Simulation summary

HO–Si(O)(O)–Si–SH dimers at +0.5% strain by r2SCAN ΔSCF with a full core hole → O 1s chemical shift 0.43 eV, Si 2p CLS (left atom) 2.50 eV, shift in 2p binding energy of the Si atom on the right 0.75 eV